According to SevenNet-0 (machine-learned potential), SnHfSi2Se8 in Pmmm (remark: doubtful: it relaxed to a cell whose proportions differ from the given one's by over 8%) has a unit cell volume (Z = 1) of 325.8 Å³.
At the hybrid DFT (HSE06) level, monoclinic MnFeO3 in Cc shows a unit cell volume of 202.2 Å³, a number of formula units Z of 4 and a volume per atom of 10.11 Å³.